manganese iron chromium sulfide (MnFeCr$_{4}$S$_{8}$) (F$\bar{4}$3m) | MACE-MPA-0 (machine-learned potential) (remark: not the ground state) | volume of the conventional unit cell 1027 Å³ | number of formula units Z 4
chromium sulfide (Cr$_{3}$S$_{4}$) (Cmcm) | r2SCAN | unit cell volume (Z = 4) 467.9 Å³ | volume per atom 16.71 Å³
SbTe (P$\bar{3}$m1) | optB88-vdW | unit-cell volume (Z = 6) 415.1 Å³ | volume per atom 34.59 Å³
Co2NbGa (Fm-3m) | r2SCAN | cell volume 207.8 Å³ | number of formula units Z 4
GeHf$_{5}$N$_{8}$ (I$\bar{4}$) | PBE | cell volume V (28 atoms) 373.3 Å³
NaInS2 (P3m1) | PBEsol | cell volume V 91.83 Å³ | number of formula units Z 1 | volume per atom 22.96 Å³
zirconium palladium silicide (ZrPd$_{2}$Si$_{3}$) (I4/mmm) | SevenNet-l3i5 (machine-learned potential) | cell volume 397.7 Å³ | number of atoms in the cell 24
intermetallic CoAg$_{6}$ (R$\bar{3}$m) | PBEsol | volume of the unit cell (hexagonal axes) 331.8 Å³ | number of formula units Z 3
Cd$_{5}$SeTe$_{4}$ (R3m) | Stillinger-Weber (force field) | unit cell volume (hexagonal axes) 979.7 Å³ | number of formula units Z 3
AlGa7C6 (Pm) | PBEsol (remark: doubtful: it relaxed to a cell whose proportions differ from the given one's by over 8%) | unit-cell volume 169.9 Å³ | number of formula units Z 1 | volume per atom 12.13 Å³
magnesium zinc oxide (Mg$_{4}$ZnO$_{5}$) (Immm) | WC | cell volume 191.5 Å³ | number of formula units Z 2
intermetallic Ti$_{5}$Fe$_{3}$ (Im$\bar{3}$m) | r2SCAN | volume of the conventional unit cell (16 atoms) 233.3 Å³
NiSi (Pmmn) | r2SCAN | conventional cell volume (4 atoms) 45.34 Å³
niobium molybdenum silicide (Nb$_{2}$MoSi$_{2}$) (P4/mbm) | r2SCAN | cell volume (Z = 2) 153.2 Å³
ordered K$_{0.5}$Na$_{0.5}$TlO (Cm) | HSE06 | cell volume 270.3 Å³ | number of atoms in the cell 12 | volume per atom 22.52 Å³
hafnium tantalum carbide (HfTaC$_{2}$) (P2/m) | MACE-MPA-0 (machine-learned potential) | unit cell volume 141.1 Å³ | number of formula units Z 3
BaSb (P-1) | PET-OMat-S (machine-learned potential) | volume of the unit cell (Z = 2) 164.0 Å³ | volume per atom 40.99 Å³
Fe2AlGa3O8 (R-3m) | MACE-MPA-0 (machine-learned potential) (remark: not the ground state) | cell volume V (hexagonal axes, 42 atoms) 456.2 Å³
CaLaFeTaO$_{6}$ (Pc) | r2SCAN | unit cell volume (20 atoms) 249.8 Å³
Cd$_{2}$Zn$_{2}$S$_{3}$Te (R3m) | PET-OMAD-S+D3(BJ) (machine-learned potential) | unit cell volume (hexagonal axes) 553.7 Å³ | number of formula units Z 3
zirconium cobalt arsenide (Zr$_{20}$Co$_{6}$As$_{21}$) (P$\bar{3}$m1) | r2SCAN | unit cell volume 887.8 Å³ | number of formula units Z 1
ordered CoGe$_{0.5}$Si$_{0.5}$ (P2$_{1}$) | SevenNet-l3i5 (machine-learned potential) | unit-cell volume 93.49 Å³ | number of atoms in the cell 8
C$_{7}$H$_{14}$Cl$_{2}$O$_{3}$ (Pmn2$_{1}$) | r2SCAN+rVV10 | volume of the unit cell 497.1 Å³ | number of formula units Z 2
lanthanum nickel silicide (La$_{2}$Ni$_{3}$Si$_{2}$) (C2/m) | PET-OMat-S (machine-learned potential) | unit cell volume 251.5 Å³ | number of formula units Z 2
radium copper titanium sulfide (RaCu$_{2}$TiS$_{4}$) (Ama2) | r2SCAN+rVV10 | volume of the conventional unit cell (32 atoms) 711.7 Å³
calcium vanadium oxide (Ca$_{2}$V$_{2}$O$_{7}$) (C2/m) | r2SCAN+D3(BJ) | unit cell volume (22 atoms) 319.5 Å³
mercury bromide (HgBr) (P$\bar{3}$m1) | r2SCAN+rVV10 | cell volume V 122.4 Å³ | number of atoms in the cell 4
BaMg3Ga2Ge2O10Cl2 (P-1) | r2SCAN | cell volume V 276.6 Å³ | number of formula units Z 1
intermetallic MnNi$_{2}$Au (Pmm2) | PBE | unit cell volume (Z = 1) 53.68 Å³
HgIn$_{16}$Ge$_{7}$S$_{32}$ (C2/m) | r2SCANh | unit cell volume (112 atoms) 2544 Å³
mercury telluride (HgTe) (P6$_{3}$/mmc) | r2SCAN (remark: doubtful: it relaxed to a cell whose proportions differ from the given one's by over 8%) | unit-cell volume (4 atoms) 146.2 Å³ | volume per atom 36.54 Å³
magnesium aluminum titanium oxide (MgAl$_{2}$TiO$_{6}$) (P$\bar{3}$m1) | PBEsol | cell volume V 109.9 Å³ | number of formula units Z 1